Calculated properties

Crystal & Space group & Functional & Remark & Energy relative to the composition-weighted average of PbO$_2$ and HfO$_2$ in their P42/mnm forms [meV per atom] \\
\hline
HfPb$_3$O$_8$ & Immm, no. 71 & PBEsol0 & doubtful: the cell and its end members may not have kept one structure & 17.45 \\